Simulation summary

formula; space group; functional; lowest optical phonon at the zone centre (negative if imaginary) [cm⁻¹]
Al2AsSb; P3m1; MACE-MPA-0 (machine-learned potential); 64.25